First-principles data

* rhombohedral LiTi2V2O6 (space group R-3, rhombohedral): r²SCAN computed bandgap energy 0.42 eV
* monoclinic CaCo2O4 (space group P2/m, monoclinic): r2SCAN+U volume per atom 10.6 A^3/atom
* cubic AuGa2 (space group Fm-3m, cubic), -2.4% [001] uniaxial strain: r²SCAN in-plane ρ_0 × λ (⊥ c) 10.30 10⁻¹⁶ Ω m², c-axis resistivity–mean free path product 11.94 10⁻¹⁶ Ω m², strain energy 0.621 meV atom⁻¹, uniaxial stress (+ tensile, − compressive) -0.742 GPa
* cubic Al4As3N (space group P-43m, cubic): PBEsol ρ 3.800 g/cm^3, nearest-neighbor distance averaged over all atoms 2.162 Å, lattice parameter a 5.331 Å, average distance from As to its 4 nearest neighbors 2.427 Å, average distance from N to its 4 nearest neighbors 2.004 Å
* B2 RuGa (space group Pm-3m): r²SCAN (remark: without LO-TO splitting) highest phonon wavenumber at q = 0 (without LO–TO splitting) 221 cm^-1
* tetragonal SrPt2Ge2 (space group P4/nmm, tetragonal): r²SCAN ρ 10.51 g/cm^3, E_compound − E_competing phases 9 meV atom⁻¹, cohesive energy E_c 5.03 eV per atom, N(E_F) 0.42 per eV per atom
* hexagonal LuPdPb (space group P-62m, hexagonal): r²SCAN ρ 12.44 g/cm^3, E_compound − E_competing phases -11 meV atom⁻¹, cohesive energy E_c 4.48 eV per atom, N(E_F) 0.32 per eV per atom
* tetragonal Ag2GaTe2Br (space group I-4m2, tetragonal): HSE06 formation enthalpy -0.42 eV per atom
* MgBe2Cl6 (space group C222): r²SCAN magnetic moment 0.00 μB per atom
* KInBr2 (space group R-3m): r2SCAN+rVV10 with independent particles and HSE06's gap, at 589 nm birefringence at 589 nm (if below the direct band gap) 0.016, n at 589 nm (for ħω < direct E_g) 2.03
* Y2SiCl2 (space group P-3m1): Boltzmann transport at a constant relaxation time (r2SCAN's bands fitted to HSE06's, with spin-orbit coupling) p-type N_v*K* at 600 K and a carrier density of 10²⁰ cm⁻³ 2.3
* tetragonal BaMnBiAs (space group I4/mmm, tetragonal): r²SCAN formation enthalpy -0.88 eV per atom
* breithauptite (NiSb): MACE-MPA-0 (machine-learned potential) shear modulus (VRH average) 57.28 GPa, Hill-averaged Young's modulus 146.1 GPa, c11 185.6 GPa, c12 89.99 GPa, c13 62.68 GPa, c33 178.1 GPa
* tetragonal Ca3Cu2O4Cl2 (space group I4/mmm, tetragonal): r2SCAN+rVV10 ρ 4.09 g/cm^3, E_compound − E_competing phases -7 meV atom⁻¹, cohesive energy E_c 4.92 eV per atom
* tetragonal NaAlC4 (space group P42/nnm, tetragonal): DD-r2SCANH computed bandgap energy 6.33 eV
* monoclinic Sr2Pd2Zn (space group C2/c, monoclinic): MACE-MPA-0 (machine-learned potential) frequency of the lowest Γ-point optical mode (negative values denote imaginary frequencies) 59.90 cm^-1